ScFeB4 (Pbam), interstitial O by DFT-r2SCAN → excess volume of the cell with one added O atom over the pristine cell 12.2 Å^3, net cell magnetic moment change ΔM for one added O atom 0.00 Bohr magnetons